We ran HSE06 on wolframite nickel tungstate (remark: not the ground state) and found that its total magnetic moment is 2.00 μB per formula unit.
When bismuth palladium telluride (BiPd₆Te₃) (C2/m, #12) is calculated with r2SCAN, the net moment per formula unit is 0.00 μB.
When platinum germanide (Pt₃Ge) (I4/mcm, #140) is calculated with r2SCAN, the total magnetic moment is 0.00 μB per formula unit.
We ran r2SCAN+U on chromium oxide (Cr₅O₁₂) (Pbcn, #60) and found that its magnetic moment per formula unit is 0.00 μB.
We ran r2SCAN+rVV10 on NaBeAs (P4/nmm) and found that its magnetic moment per formula unit is 0.00 μB.
We ran r2SCAN on intermetallic CaNi₂Zn₃ (P6/mmm, #191) and found that its net moment per formula unit is 0.00 μB.
We ran r2SCAN+rVV10 on Cs2Na2ZrTe4 (C222) and found that its magnetic moment is 0.00 μB/formula unit.
When molybdenum platinum silicide (MoPt₂Si₃) (Pmc2₁, #26) is calculated with r2SCAN, the magnetic moment per formula unit is 0.00 μB.
We ran HSE06 on Ca₄GeSiO₈ (F4̄3m, #216) and found that its magnetic moment is 0.00 μB per formula unit.
When Rb3NaU3S8 (R-3m) is calculated with r2SCAN+rVV10, the total spin moment is 6.0 μB/formula unit.
We ran PBEsol on CsCl-type VFe and found that its total magnetic moment is 0.76 μB per formula unit.
We ran r2SCAN+rVV10 on barium europium oxide (Ba₂EuO₃) (R3̄m, #166) (remark: the magnetic order is undecided) and found that its magnetic moment is 0.00 μB per formula unit.
When manganese hafnium oxide (Mn₂HfO₇) (Pa3̄, #205) is calculated with r2SCAN, the magnetic moment per formula unit is 0.00 μB.
When Ni2TiTe2 (R-3m) is calculated with r2SCAN+rVV10, the magnetic moment per formula unit is 0.00 μB.
We ran TASK on sodium indium molybdenum fluoride (NaInMoF₆) (P312, #149) (remark: another spin order may be lower) and found that its net moment per formula unit is 2.00 μB.
When potassium silver fluoride (K₂AgF₆) (I4/mmm, #139) is calculated with r2SCANh, the total magnetic moment per formula unit is 0.00 μB.
We ran r2SCAN on intermetallic La₁₂Co₆In (Im3̄, #204) (remark: the magnetic order is undecided) and found that its magnetic moment per formula unit is 0.67 μB.
When GeSeS (P2₁/c, #14) is calculated with r2SCAN+rVV10, the total spin moment is 0.00 μB per formula unit.
We ran PBEsol on intermetallic CoCu₂ (P3̄m1, #164) and found that its total spin moment per formula unit is 1.40 μB.
When hafnium manganese silicide (HfMnSi) (Pnma, #62) is calculated with r2SCAN, the total spin moment is 0.00 μB/formula unit.
When intermetallic Co₃Ag (P6̄m2, #187) is calculated with HSE06 (remark: another spin order may be lower), the net magnetic moment is 5.73 μB/formula unit.
We ran r2SCAN on sodium tantalum tungsten hydride (Na₂Ta₄W₅H₁₁) (I4̄m2, #119) and found that its magnetic moment is 0.00 μB/formula unit.
When aluminum fluoride (R32, #155) is calculated with r2SCAN, the total magnetic moment is 0.00 μB/formula unit.
When gallium aluminum antimonide (GaAl₄Sb₅) (Cmc2₁, #36) is calculated with r2SCAN+rVV10, the total spin moment is 0.00 μB per formula unit.